Simulation summary

Compound	Symmetry	Case	Method	Remark	Substitutional energy [eV]
rhombohedral Zn4Cd3Se7	R3	Cu_{Cd} center, 1 in 6	DFT (r2SCAN)	-	1.69
wadsleyite (Mg2SiO4)	Imma	Pt substituting for Si, 1 in 8	hybrid DFT (HSE06)	-	10.87
tetragonal Fe2YSiP	I4mm	Ni_{Fe} center, 1 in 10	PET-OMat-S (machine-learned potential)	-	-0.16
tetragonal RhLaP	I41md	Y_{La} center, 1 in 10	BEEF-vdW	doubtful: it includes the strain energy of another functional's geometry	0.19
orthorhombic Ge3Si	Pmm2	In_{Ge} center (next to 4 Ge), 1 in 24	DFT-PBEsol	-	0.68
monoclinic BiSc4S2	P21/m	Pb_{Bi} center, 1 in 4	hybrid DFT (HSE06)	-	0.48
orthorhombic BiAu2In	Pmmn	Cd_{In} center, 1 in 8	DFT-PBEsol	-	0.28
hexagonal ZrHfAsP	P63mc	Sb_{P} center, 1 in 8	hybrid DFT (HSE06)	-	2.70
triclinic Pt3Ta2S2Se8	P-1	Sb_{Ta} center, 1 in 4	HSE06+D3(BJ)	-	2.59
monoclinic V5S8 (pentavanadium octasulfide)	C2/m	Ni_{V} center (site 1 of 3), 1 in 10	DFT (r2SCAN)	doubtful: it includes the strain energy of another functional's geometry	1.96
Sn3Ge3Si10	Cm	Ga substituting for Ge (site 1 of 3), 1 in 6	DFT (LDA)	doubtful: it includes the strain energy of another functional's geometry	0.15
trigonal Mo2C (dimolybdenum carbide)	P-31m	Re_{Mo} center, 1 in 18	MACE-MPA-0 (machine-learned potential)	-	0.37
hexagonal Ag6AuPd	P-6m2	Cu_{Au} center, 1 in 6	DFT-PBEsol	-	0.49
scheelite-type yttrium orthovanadate	-	Pd_{V} center, 1 in 8	DFT-PBEsol	-	10.17
orthorhombic Mo2V2Ge3Si5	Amm2	W_{V} center (next to 3 Ge and 7 Si), 1 in 6	hybrid DFT (HSE06)	-	0.25
cinnabar-type mercury telluride	-	Mg_{Hg} center, 1 in 12	r2SCAN+SOC	doubtful: it includes the strain energy of another functional's geometry	-1.36
Cd6S2Se3Te	Cm	P substituting for Se (site 2 of 3), 1 in 9	vdW-DF3-opt2	-	1.79
ZrCu5	P6/mmm	Mo substituting for Zr, 1 in 6	OFR2	doubtful: it includes the strain energy of another functional's geometry	2.70
trigonal ZrHf2S4Se2	P3m1	As_{Se} center (next to 3 Hf), 1 in 8	r2SCAN+rVV10+SOC	-	2.41
Pd5AuCu2	I4/mmm	Ag substituting for Cu, 1 in 8	r2SCAN+rVV10	-	0.14
Ga6AlAsSb6	Imm2	Ge substituting for Sb (site 3 of 3), 1 in 12	DFT (r2SCAN)	doubtful	0.72
tetragonal BSi2P	I-42d	Ga_{B} center, 1 in 10	PBEsol+D3(BJ)	doubtful: it includes the strain energy of another functional's geometry	1.34
trigonal Ga6PAs5	P31m	S_{As} center (site 2 of 2), 1 in 15	DFT-PBEsol	doubtful	0.06
In2Ga2SSe3	P3m1	Zn substituting for In (next to 1 In and 3 S), 1 in 8	PET-OMat-S+D3(BJ) (machine-learned potential)	-	0.30
orthorhombic Cd2Ba	Imma	Sr_{Ba} center, 1 in 8	hybrid DFT (HSE06)	-	0.05
trigonal Sn5S9Se	P3m1	In_{Sn} center (site 5 of 5), 1 in 15	PET-OMat-S+D3(BJ) (machine-learned potential)	-	0.57
cubic CoMn2Cr	Fm-3m	Fe_{Co} center, 1 in 8	BEEF-vdW	doubtful: it includes the strain energy of another functional's geometry	0.25
hexagonal gallium(II) sulfide	-	Al_{S} center, 1 in 16	rVV10	-	3.52
tetragonal Ni3IrY2As4	P-4m2	Si_{As} center (site 1 of 3), 1 in 16	hybrid DFT (HSE06)	-	-0.14
trigonal WNbTa2S8	P3m1	Sc_{Ta} center (site 2 of 2), 1 in 6	MACE-MPA-0 (machine-learned potential)	doubtful: it includes the strain energy of another functional's geometry	-0.43
hexagonal GaZnCu6	P-6m2	Si_{Ga} center, 1 in 6	DFT-PBEsol	-	0.05
hexagonal GaV3C2	P63/mmc	Sn_{Ga} center, 1 in 8	PET-OMat-S (machine-learned potential)	-	0.57